DFT results

## monoclinic AmTl2P2S7 (space group C2/m)
r²SCAN+rVV10 results
distance between the nearest phosphorus and sulfur atoms: 2.00 Å
distance between the nearest americium and sulfur atoms: 2.85 Å
distance between the nearest thallium and sulfur atoms: 3.18 Å

## chalcopyrite GaCuS2
HSEsol results
calculated band gap E_g: 2.20 eV
measured: band gap = 2.5 eV (chalcopyrite)